Calculated properties

Zr₃Hf₂TiGe₂P (No. 40) | DFT (PBEsol) | conventional cell volume (36 atoms) 654.3 Å³ | volume per atom 18.18 Å³
ordered Cd₀.₇₅Zn₀.₂₅Se (No. 8) | Stillinger-Weber (force field) | conventional cell volume (16 atoms) 422.0 Å³
Bi₃Se₂S₂ (No. 12) | r2SCAN+rVV10 | unit-cell volume 410.3 Å³ | number of formula units Z 2 | volume per atom 29.31 Å³
Mg₂Cu₃Al (No. 194) | r2SCAN meta-GGA | unit cell volume 175.1 Å³ | number of formula units Z 2
TaTe2 (P63/mmc) | DFT-LDA | cell volume 150.4 Å³ | number of atoms in the cell 6 | volume per atom 25.07 Å³
UIr₂Ge₂ (No. 139) | DFT (PBEsol) (remark: not the ground state) | volume of the unit cell 170.6 Å³ | number of formula units Z 2
Au₂MgSiTe₄ (No. 82) | r2SCAN meta-GGA | cell volume V 488.1 Å³ | number of atoms in the cell 16
V₂MnSn₅Si (No. 5) | PET-OMat-S (machine-learned potential) (remark: doubtful: it relaxed to a cell whose proportions differ from the given one's by over 8%) | unit cell volume (18 atoms) 354.2 Å³
Nb5Ru (P4/mmm) | PET-MAD-S 1.6 (machine-learned potential) | unit-cell volume 103.9 Å³ | number of formula units Z 1
Ta₄W (No. 166) | rMS-RPBEl | unit cell volume (hexagonal axes, Z = 3) 260.2 Å³ | volume per atom 17.35 Å³
KCo₂Se₂ (No. 139) | r2SCAN meta-GGA (remark: doubtful: it relaxed to a cell whose proportions differ from the given one's by over 8%) | cell volume V 208.3 Å³ | number of atoms in the cell 10
Ruddlesden-Popper Ba₂PbO₄ (No. 139) | r2SCAN+D3(BJ) | cell volume 246.6 Å³ | number of atoms in the cell 14
Sc₂Zr₃AgSb₃ (No. 193) | DFT (PBE) | unit-cell volume 391.5 Å³ | number of atoms in the cell 18
LaIr₃Rh₂ (No. 191) | r2SCAN+rVV10 | volume of the conventional unit cell 104.8 Å³ | number of atoms in the cell 6
Mg₄HgZnO₆ (No. 164) | vdW-DF3-opt2 | unit cell volume (Z = 1) 124.1 Å³
VPd₂Cu (No. 123) | DFT (PBEsol) | unit cell volume (Z = 1) 53.31 Å³